{"formula": "Y2AgS", "sg": "#63", "xc": "r2SCAN", "ε_2^inter(0.5 eV)": 60, "ε_2^inter(0.75 eV)": 45, "ε_2^inter(1 eV)": 26, "ε_2^inter(1.25 eV)": 19, "ε_2^inter(1.5 eV)": 15, "ε_2^inter(2 eV)": 8.2}
{"formula": "Hf3Ta2Ge3", "sg": "#193", "xc": "r2SCAN", "ε_2^inter(0.5 eV)": 49, "ε_2^inter(0.75 eV)": 37, "ε_2^inter(1 eV)": 24, "ε_2^inter(1.25 eV)": 25, "ε_2^inter(1.5 eV)": 24, "ε_2^inter(2 eV)": 25}